DFT results

According to LDA, monoclinic Ni4Hg3Si3 (space group Pm, #6) has a cell volume V (10 atoms) of 143.4 Å³.